| compound | space group | theory | avg. NN distance at the Rh site (12 neighbors) [angstrom] |
|---|---|---|---|
| RhCu2 | C2/m | DFT-PBEsol | 2.588 |